- SrCaMg2Si2 (P4mm, #99): r²SCAN cell volume V 147.2 Å³, number of atoms in the cell 6
- BaNi8P4 (I4/m, #87): r²SCAN cell volume V 350.2 Å³, number of formula units Z 2
- BiSbTe (P3m1): r2SCAN+rVV10 cell volume V (Z = 3) 301.0 Å³
- BeGa2O4 (P21/m): r²SCAN cell volume V (Z = 2) 157.2 Å³
- MgCd2O3 (P-3m1, #164): PBEsol cell volume V (Z = 1) 71.28 Å³
- Sc5IrIn4 (P4/mmm, #123): PBEsol cell volume V (Z = 1) 205.7 Å³
- Sc8C2N3 (C2/m): PET-OMAD-S (machine-learned potential) cell volume V (26 atoms) 381.7 Å³
- Ca2Pd2Ag (C2/c, #15): HSE12 cell volume V (20 atoms) 444.0 Å³
- PNbO4 (Cmcm, #63): PBE cell volume V 272.8 Å³, number of formula units Z 4
- PbGe (F-43m): PBE cell volume V 272.8 Å³, number of atoms in the cell 8
- Ba3MnSe4 (I-43m, #217): r²SCAN cell volume V 484.0 Å³, number of atoms in the cell 16
- Ba2CaScSi2 (P-4m2, #115): PBE cell volume V (6 atoms) 188.1 Å³, volume per atom 31.35 Å³
- LaYO3 (Imma, #74): PBEsol cell volume V (20 atoms) 302.6 Å³, volume per atom 15.13 Å³
- NaAcPo2 (R-3m, #166): r2SCAN+rVV10 cell volume V (hexagonal axes) 461.9 Å³, number of formula units Z 3
- YRu2P2 (Fmmm): PET-OMat-S (machine-learned potential) cell volume V (20 atoms) 314.0 Å³
- GeSnS3Te (P3m1, #156): rVV10 cell volume V 143.1 Å³, number of atoms in the cell 6
- SrCaZr2O6 (I-42m, #121): WC cell volume V 267.8 Å³, number of formula units Z 2
- In2Os2O7 (Fd-3m, #227): r²SCAN cell volume V (Z = 8) 1020 Å³
- AuAg2Zn (I-4m2, #119): WC cell volume V (8 atoms) 128.3 Å³
- NiSnF4 (C2/c, #15): HSE06 cell volume V 324.7 Å³, number of formula units Z 4
- La2Pd5Al3 (Ibam, #72): r²SCAN cell volume V 778.4 Å³, number of atoms in the cell 40
- Na2TlNbO4 (I-42m, #121): MACE-MPA-0 (machine-learned potential) (remark: doubtful: it relaxed to a cell whose proportions differ from the given one's by over 8%) cell volume V 287.9 Å³, number of formula units Z 2
- HfTi2Pt4Sb4 (Ama2): HSE06 cell volume V 947.3 Å³, number of formula units Z 4
- AgCdInPo3 (Cm, #8): r2SCAN+rVV10 cell volume V (12 atoms) 444.1 Å³, volume per atom 37.01 Å³
- SiO2 (C2221, #20): PET-MAD-S 1.6 (machine-learned potential) cell volume V (Z = 8) 355.7 Å³, volume per atom 14.82 Å³
- Ra3Ga2O6 (I4/mmm): r²SCAN cell volume V 363.4 Å³, number of atoms in the cell 22
- B3 AlAs: PBEsol cell volume V 182.7 Å³, number of atoms in the cell 8, volume per atom 22.84 Å³
- Fe3Ir (Fm-3m, #225): MACE-MPA-0 (machine-learned potential) cell volume V (16 atoms) 205.9 Å³
- Y8SnGe3Te4 (R-3m): r2SCAN+rVV10 cell volume V (hexagonal axes) 1346 Å³, number of formula units Z 3
- GaAl2P3 (Cmc21, #36): r2SCAN+rVV10 cell volume V (24 atoms) 487.4 Å³
- InGaNAs (Pmn21): HSE06 cell volume V 149.5 Å³, number of atoms in the cell 8, volume per atom 18.69 Å³
- FeAu3Al2 (P4/mmm, #123): PBEsol cell volume V (6 atoms) 92.06 Å³